Computed values

Compound	Space group	Case	Theory	Electronic specific-heat coefficient γ [mJ/(mol K²)]
intermetallic Fe₅W₃	R32, no. 155	-	PBEsol+DMFT	76.200
Ti2Ir6B	Fm-3m	-	PBEsol+DMFT	7.560
intermetallic Nb₂GaAl₃	R-3m, no. 166	-	PBEsol+DMFT	8.766
Mg2NiN2	C2/m	-1.5% biaxial strain in the (001) plane	PBEsol+DMFT	0.540
iridium molybdenum oxide IrMoO₅	Amm2, no. 38	-	PBEsol+DMFT	4.550
yttrium titanium gold germanide YTiAu₂Ge₂	P3m1, no. 156	-	PBEsol+DMFT	23.376
intermetallic Ta₂Nb	-	(10-10) thin film, t_film ≈ 12 Å, surface ∥ parent {211}_cubic, outermost Ta → Zr	PBEsol+DMFT	9.975
TaCrIr6	P4/mmm	-	PBEsol+DMFT	35.224